Computed values

crystal; symmetry; theory; cell volume V [Å³]; number of atoms in the cell
Ni8GeSi7; Cm; PBEsol; 383.5; 32